DFT results

* Hf4ZrRh (space group P4/mmm, #123), (110)-oriented surface, film thickness 4.5 Å: r2SCAN work function 3.92 eV
* ZrCuAg (space group P4/nmm): r2SCAN resistivity times mean free path, ρλ (along c) 16.38 10⁻¹⁶ Ω m²